Calculated properties

DFT-HSE06 run on rhombohedral germanium selenide (R3m) finished: assured density-of-states mass of the holes in HSE06 = 1.42 mₑ